Computed values

We ran r²SCAN on alpha-copper(II) pyrovanadate and found that its elastic shear modulus is 30 GPa and its E is 81 GPa. We ran r2SCAN+rVV10 on Ag2SnSeS2 (space group Cmc21) and found that its elastic shear modulus is 11 GPa and its E is 30 GPa. When monoclinic Fe<sub>4</sub>NiPt<sub>3</sub> (space group C2/m) is calculated with r²SCAN, the elastic shear modulus is 82.1 GPa, the E is 218 GPa, the Poisson's coefficient ν is 0.33, the mass density is 13.5 g/cc, the K is 210 GPa and the universal anisotropy index A^U is 1.0. We ran r²SCAN on monoclinic HfSn(PO<sub>4</sub>)<sub>2</sub> (space group C2/m) and found that its elastic shear modulus is 39.3 GPa, its E is 98.6 GPa, its Poisson's coefficient ν is 0.25, its mass density is 4.85 g/cc, its K is 54.8 GPa and its universal anisotropy index A^U is 1.3. When Hf13S24 (space group P-1) is calculated with r²SCAN, the elastic shear modulus is 31.9 GPa, the E is 77.0 GPa, the Poisson's coefficient ν is 0.21, the mass density is 6.22 g/cc, the K is 36.9 GPa and the universal anisotropy index A^U is 2.2. We ran r2SCAN+rVV10 on hexagonal LiMnO<sub>4</sub>·3H<sub>2</sub>O (space group P6<sub>3</sub>mc) and found that its elastic shear modulus is 17.0 GPa, its E is 42.5 GPa, its Poisson's coefficient ν is 0.25, its mass density is 2.28 g/cc, its K is 27.1 GPa and its universal anisotropy index A^U is 0.41. Measurements on it find a density of 2.06 g/cm³ (hexagonal, 298 K). We ran r²SCAN on hexagonal Cu<sub>5</sub>In (space group P-62m) and found that its elastic shear modulus is 37 GPa and its E is 101 GPa. When rhombohedral molybdenum sesquioxide (Mo<sub>2</sub>O<sub>3</sub>) (space group R-3c) is calculated with r²SCAN, the elastic shear modulus is 169 GPa and the E is 426 GPa. We ran r²SCAN on tetragonal ZrPdIn<sub>2</sub> (space group P4/mmm) and found that its elastic shear modulus is 48.8 GPa, its E is 128 GPa, its Poisson's coefficient ν is 0.31, its mass density is 9.03 g/cc, its K is 115 GPa and its universal anisotropy index A^U is 1.0. We ran r²SCAN on rhombohedral ScZr<sub>3</sub>N<sub>4</sub> (space group R-3m) and found that its elastic shear modulus is 162 GPa and its E is 400 GPa. When monoclinic ScHf<sub>3</sub>S<sub>6</sub> (space group C2/m) is calculated with r2SCAN+rVV10, the elastic shear modulus is 54 GPa and the E is 132 GPa. When orthorhombic HfMoAl (space group Amm2) is calculated with r²SCAN, the elastic shear modulus is 71 GPa and the E is 186 GPa.